Simulation summary

We ran r2SCAN meta-GGA on Ba₂Sr₈Pd in P1̄, No. 2 and found that its d(log moment)/d(log volume) is -0.05 and its bulk modulus is 11.7 GPa.